First-principles data

1. Rb2Hf3OF12 in R-3m, absolute temperature 300 K: DFT-r2SCAN phononic part of the thermal conductivity 1.2 W m-1 K-1, lattice thermal conductivity κ_pure of isotopically pure material 1.2 W m-1 K-1, lattice thermal conductivity of a polycrystal with 100 nm grains 1.1 W m-1 K-1, lattice thermal diffusivity αL 0.50 mm²/s, volumetric specific heat at constant volume 2.46 MJ/(m³ K), mode-heat-capacity-weighted average anharmonic linewidth as a percentage of frequency 3.2